Calculated properties

Sc2PdGe2 in P4/mbm
functional: DFT (r2SCAN)
absorption of a small sphere in water (400 to 700 nm): 14 μm²/μm³
absorption of a small sphere in water (700 to 1350 nm): 6.1 μm²/μm³

BaSrAuGe2Si in Fmmm
functional: DFT (r2SCAN)
plasma frequency: 1.65 eV
rms Fermi velocity: 4.39 ×10⁵ m/s
resistivity times mean free path: 80.7 ×10⁻¹⁶ Ω m²
lowest plasma frequency: 1.29 eV
highest plasma frequency: 1.93 eV
resistivity times mean free path along best axis: 58.4 ×10⁻¹⁶ Ω m²

CaMg12 in I4/mmm, No. 139
functional: DFT (r2SCAN)
states at the Fermi level per eV per atom of its element (Ca 3d): 0.69

Sc9Sn3C2 in P-3m1, 119Sn Mössbauer spectrum
functional: DFT (r2SCAN)
mean isomer shift against CaSnO3 or SnO2: 1.59 mm/s

Sr3W2O9 in R-3c, No. 167, electron carriers
functional: r2SCAN+SOC
remark: The electrons are so heavy that they may hop rather than move in bands, which the calculation assumes
Seebeck coefficient at 900 K (doping 1e+18 per cm³): -824 μV/K
Seebeck coefficient at 900 K (doping 1e+19 per cm³): -626 μV/K
Seebeck coefficient at 900 K (doping 1e+20 per cm³): -427 μV/K
Seebeck coefficient at 900 K (doping 1e+21 per cm³): -228 μV/K

Pd2In3 in P-3m1
functional: r2SCAN+D3
volume: 19.6 Å³/atom

SrHAsO4 in P2/c, No. 13
functional: r2SCAN+SOC
valence spin splitting: 0.00 meV
valence spin splitting coefficient α: 0.00 eV Å
conduction spin splitting: 0.00 meV
conduction spin splitting coefficient α: 0.00 eV Å

Zr3V3C5N in P4/mmm, No. 123
functional: r2SCAN+D3(BJ)
volume: 11.0 Å³/atom

ZrPt3 on 3C-SiC(001)
functional: r2SCAN with HSE06 band edges
remark: this method failed its lab check
electron barrier: 0.68 eV
hole barrier: 1.54 eV

Cs2AgScCl6 in Fm-3m, No. 225
functional: r2SCAN+rVV10
electron density of states mass: 24 m_e
effective density of conduction states at 300 K: 2.9e+21 per cm³
distance to the next conduction band: 0.00 eV
hole mass: 1.2 m_e
hole density of states mass: 9.0 m_e
effective density of valence states at 300 K: 6.8e+20 per cm³

Ti2TaCd in Fm-3m, No. 225
functional: DFT (PBEsol)
lowest optical phonon at the zone centre (negative if imaginary): 143.3 cm⁻¹
electrons' mean free path at 300 K: 2.546 nm

Ag2HgSnTeSe3 in P1, No. 1
functional: HSE06 with spin-orbit coupling
valley splitting of the valence edge in HSE06: 0.000 meV
excess of the least direct gap over the band gap with spin-orbit coupling in HSE06: 0.00 eV

Ca2YAu3 in Cmmm, (110) surface, ending in Au over Ca, Au and Y
functional: DFT (r2SCAN)
work function: 3.40 eV

wurtzite AlN, diffusion of interstitial lithium, 1+ charge state
functional: RPA+ on HSE06's orbitals
remark: this method missed its lab check
migration barrier (along [0 0 1]): 1.45 eV

Ti3WMo2B4 in Amm2, No. 38
functional: DFT (r2SCAN)
plasma frequency: 3.91 eV
rms Fermi velocity: 4.41 ×10⁵ m/s
resistivity times mean free path: 14.7 ×10⁻¹⁶ Ω m²
lowest plasma frequency: 3.04 eV
highest plasma frequency: 5.23 eV
resistivity times mean free path along best axis: 8.38 ×10⁻¹⁶ Ω m²

As5Te7I in Cm
functional: r2SCAN+rVV10
elastic constant (C46): -3.9 GPa